{"formula": "tetragonal CaTh2N2F4", "sg": "I4/mmm", "xc": "r²SCAN", "conventional cell volume [Å³]": 275.6, "number of atoms in the cell": 18}
{"formula": "trigonal PbGeTa2S4", "sg": "P-3m1", "xc": "r²SCAN", "volume of the conventional unit cell [Å³]": 166.1, "number of formula units Z": 1, "volume per atom [Å³]": 20.76}
{"formula": "rhombohedral PtCu4", "sg": "R-3m", "xc": "PBEsol", "unit cell volume (hexagonal axes) [Å³]": 184.1, "number of atoms in the cell": 15}
{"formula": "trigonal Hf4V2CN", "sg": "P-3m1", "xc": "r²SCAN", "unit cell volume (8 atoms) [Å³]": 126.4, "volume per atom [Å³]": 15.80}
{"formula": "tetragonal PtRh4Ti5", "sg": "P4/mmm", "xc": "PET-OMat-S (machine-learned potential)", "unit-cell volume (10 atoms) [Å³]": 152.1}
{"formula": "orthorhombic LiMnH3", "sg": "Pmmn", "xc": "r²SCAN", "cell volume V (Z = 2) [Å³]": 71.00, "volume per atom [Å³]": 7.100}
{"formula": "trigonal Hf3ZrS3Se5", "sg": "P3m1", "xc": "vdW-DF-C09", "unit cell volume [Å³]": 281.7, "number of formula units Z": 1}
{"formula": "Ni2Al3In3", "sg": "P2/m", "xc": "PBE", "unit cell volume [Å³]": 146.0, "number of formula units Z": 1}
{"formula": "orthorhombic Pb2CdSSe2", "sg": "Immm", "xc": "PBEsol", "volume of the conventional unit cell (Z = 2) [Å³]": 307.5}
{"formula": "Zr3InN", "sg": "Pm-3m", "xc": "PET-OMat-S (machine-learned potential)", "unit-cell volume (Z = 1) [Å³]": 92.20, "volume per atom [Å³]": 18.44}
{"formula": "trigonal Na2PtO2", "sg": "P-3m1", "xc": "vdW-DF", "unit cell volume (5 atoms) [Å³]": 86.55}
{"formula": "monoclinic Ag3ClF4", "sg": "Cc", "xc": "r²SCAN", "unit cell volume (Z = 4) [Å³]": 540.5}
{"formula": "hcp Y", "xc": "r²SCAN", "unit cell volume [Å³]": 66.97, "number of atoms in the cell": 2}
{"formula": "orthorhombic La2AuSi", "sg": "Amm2", "xc": "r²SCAN", "unit cell volume [Å³]": 218.7, "number of formula units Z": 2}
{"formula": "rhombohedral Cd2HgO3", "sg": "R-3m", "xc": "r2SCAN+D3(BJ)-ATM", "unit cell volume (hexagonal axes, Z = 3) [Å³]": 269.3}
{"formula": "TaFeNiGa", "sg": "I-4m2", "xc": "PBEsol", "cell volume V [Å³]": 102.8, "number of formula units Z": 2}
{"formula": "hexagonal Hf2Ta3NbN6", "sg": "P-6m2", "xc": "PBEsol", "cell volume [Å³]": 128.7, "number of formula units Z": 1}
{"formula": "monoclinic La2SiGe", "sg": "P2_1/m", "xc": "PBEsol", "unit cell volume [Å³]": 202.8, "number of formula units Z": 2}
{"formula": "Zn4Cd6SeSTe8", "sg": "P1", "xc": "r²SCAN", "unit cell volume [Å³]": 614.7, "number of formula units Z": 1, "volume per atom [Å³]": 30.73}
{"formula": "tetragonal V5MnFe4", "sg": "P4/mmm", "xc": "PBEsol", "unit-cell volume (Z = 1) [Å³]": 114.2}
{"formula": "Ag3BiSe4", "sg": "C2/m", "xc": "AM05", "volume of the unit cell (16 atoms) [Å³]": 359.8}
{"formula": "tetragonal SrCuBi2", "sg": "P4/nmm", "xc": "r2SCAN+rVV10", "cell volume (Z = 2) [Å³]": 220.7}
{"formula": "half-Heusler LuPtBi", "xc": "r2SCANh", "cell volume V [Å³]": 288.5, "number of formula units Z": 4, "volume per atom [Å³]": 24.04}
{"formula": "hexagonal CaYPt2P2", "sg": "P-6m2", "xc": "r2SCAN+rVV10", "unit cell volume [Å³]": 115.6, "number of formula units Z": 1}
{"formula": "rhombohedral Hg3Zn2STe4", "sg": "R3m", "xc": "HSE06", "volume of the conventional unit cell (hexagonal axes) [Å³]": 927.5, "number of formula units Z": 3, "volume per atom [Å³]": 30.92}
{"formula": "orthorhombic La4Ga3Sn", "sg": "Pmm2", "xc": "PET-OMat-S (machine-learned potential)", "unit-cell volume [Å³]": 234.4, "number of formula units Z": 1, "volume per atom [Å³]": 29.29}
{"formula": "cubic Hf3MnO", "sg": "Pm-3m", "xc": "PBEsol", "conventional cell volume (Z = 1) [Å³]": 81.15, "volume per atom [Å³]": 16.23}
{"formula": "In4AlN2P3", "sg": "R3m", "xc": "SevenNet-l3i5 (machine-learned potential)", "volume of the unit cell (hexagonal axes, 30 atoms) [Å³]": 618.9, "volume per atom [Å³]": 20.63}
{"formula": "rhombohedral Sr2Pd3Cu", "sg": "R-3m", "xc": "r²SCAN", "conventional cell volume (hexagonal axes) [Å³]": 355.7, "number of formula units Z": 3}
{"formula": "monoclinic Li2NiHfO4", "sg": "P2/c", "xc": "r2SCAN+U", "unit-cell volume [Å³]": 154.6, "number of formula units Z": 2}
{"formula": "orthorhombic CoPd2As6", "sg": "Pbca", "xc": "r²SCAN", "unit cell volume [Å³]": 622.8, "number of formula units Z": 4}
{"formula": "hexagonal HfCo6Ge6", "sg": "P6/mmm", "xc": "PBEsol", "volume of the unit cell [Å³]": 166.0, "number of formula units Z": 1}